## Y₆Ga₂Bi intermetallic (#71)
r2SCAN results
unit cell volume: 1009 Å³
number of formula units Z: 4

## GeTi₂O₆ (#5)
rigid-ion Morse (force field) results
remark: doubtful
unit cell volume (Z = 2): 332.5 Å³